{"formula": "EuPO4", "sg": "P21/c", "xc": "BLYP", "spin moment of Eu [μB]": 6.10}